DFT results

When the point defect V$_\text{S}^{×}$ in In$_{4}$Se$_{3}$S in P6$_{3}$mc (S-rich) is calculated with r²SCAN+rVV10, the formation energy is 2.8 eV.
We ran DFT-r2SCAN on intermetallic La$_{6}$CoNiAg$_{2}$ in R$\bar{3}$ and found that its density is 6.52 g cm⁻³.
When a (110)-oriented ErPt$_{2}$ Laves phase surface is calculated with RPBE, the O adsorption energy (RPBE) is -1.47 eV, the DFT-RPBE CO adsorption energy is -1.53 eV and the O adsorption energy minus CO adsorption energy (RPBE) is 0.06 eV.
We ran r²SCAN, against HSE06's band edges on the point defect Ca$_\text{i}$ in Zn$_{3}$TeS$_{2}$ in Cc and found that its donor ionisation energy (E$_{C}$ − E$_{D}$) is 1.06 eV and its min(E$_{T}$ − E$_{V}$, E$_{C}$ − E$_{T}$) for the deepest defect level is 1.06 eV.
When p-type transport in SrScO(AsO$_{4}$) in C2/c is calculated with HSE06 with spin–orbit coupling, the Seebeck coefficient at 600 K and a carrier concentration of 1e+18 cm⁻³ is 763 μV K⁻¹, the Seebeck coefficient at 600 K and a carrier concentration of 1e+19 cm⁻³ is 565 μV K⁻¹, the Seebeck coefficient at 600 K and a carrier concentration of 1e+20 cm⁻³ is 366 μV K⁻¹ and the Seebeck coefficient at 600 K and a carrier concentration of 1e+21 cm⁻³ is 166 μV K⁻¹.
When TlCuOsO$_{5}$ (thallium copper osmium oxide) in C2/c is calculated with r²SCAN+U, the ρλ along the worst axis is 182 ×10⁻¹⁶ Ω m².
We ran r²SCAN+rVV10 with HSE06 band edges on the point defect V$_\text{Se}$ in Bi$_{2}$Ge$_{2}$Se$_{5}$ in P$\bar{3}$m1 (Wyckoff position 2d (1/3, 2/3, 0.41), most favorable growth conditions for the defect) (remark: further charges may be stable; By its imaginary polar vibration the perfect crystal would distort at 0 K, and these numbers are for the undistorted form) and found that its E$_{f}$(q = +2, E$_{F}$ = E$_{VBM}$) is 0.07 eV, its E$_{f}$(q = +1, E$_{F}$ = E$_{VBM}$) is 0.58 eV and its E$_{f}$(q = 0, E$_{F}$ = E$_{VBM}$) is 1.12 eV.
We ran DFT-r2SCAN on intermetallic HfTa$_{4}$Fe$_{5}$ in P4/mmm and found that its mean Bader effective charge Q$_{B}$ of Hf is 1.27 e, its mean Bader effective charge Q$_{B}$ of Ta is 0.84 e and its mean Bader effective charge Q$_{B}$ of Fe is -0.93 e.
We ran DFT-r2SCAN on intermetallic ZrCrAl$_{6}$ in P4/mmm (remark: doubtful) and found that its formation energy per atom is -0.3 eV per atom.
When CaCu$_{2}$GeS$_{4}$ in I$\bar{4}$2m is calculated with DFT-r2SCAN, the piezoelectric stress coefficient e$_{33}$ maximized over crystal orientation is 0.55 C/m², the maximum longitudinal piezoelectric coefficient d$_{33}$* is 14.2 pC/N, the maximum shear piezoelectric response d$_{shear}$ is 49.2 pC/N, the magnitude of the piezoelectric charge constant under hydrostatic pressure is 0.0 pC/N, the maximum longitudinal piezoelectric voltage coefficient g$_{33}$* is 139 mV m/N and the maximum thickness-mode electromechanical coupling coefficient k_t² is 3.5 %.
We ran DFT-HSE06 on MgCr$_{2}$SnO$_{6}$ (magnesium chromium tin oxide) in R3 (fixed MnCr$_{2}$SnO$_{6}$ cell) and found that its magnetic moment is 0.6 μB per atom.
When intermetallic Sc$_{2}$Pd$_{2}$HgAu in Amm2 is calculated with DFT-PBEsol, the lowest Γ-point phonon frequency excluding acoustic modes (imaginary reported as negative) is 31.41 cm-1.